Computed values

At the HSE06 hybrid DFT level, AgZn2BO4 (I-42m) shows a cell volume V of 167.4 Å³ and a number of atoms in the cell of 16.